Within r²SCAN+rVV10 with HSE06 band edges, RbNaS (P4/nmm) (remark: only lower bounds) is found to have a p-type doping limit above the VBM of -0.16 eV and an n-type doping limit (E_CBM − EF) of -0.23 eV.

cadmium silicon diphosphide (I-42d) was studied in r²SCAN with HSE06 band edges, where its p-type doping limit above the VBM equals -0.07 eV and its n-type doping limit (E_CBM − EF) equals -0.09 eV.

Sr2TaN3 (Cmc2_1) was studied in r²SCAN with HSE06 band edges, where its p-type doping limit above the VBM equals 0.50 eV and its n-type doping limit (E_CBM − EF) equals -0.50 eV.

Na2CuH3 (Cmce) was studied in r²SCAN with HSE06 band edges (remark: only lower bounds), where its p-type doping limit above the VBM equals 0.61 eV and its n-type doping limit (E_CBM − EF) equals 1.26 eV.

Within r²SCAN with HSE06 band edges, Tb3Cu3Sb4 (I-43d) is found to have a p-type doping limit above the VBM of -0.68 eV and an n-type doping limit (E_CBM − EF) of -0.09 eV.

Mg2(SeO3)F2 (Pnma) was studied in r²SCAN with HSE06 band edges (remark: only lower bounds), where its p-type doping limit above the VBM equals 1.03 eV and its n-type doping limit (E_CBM − EF) equals 2.15 eV.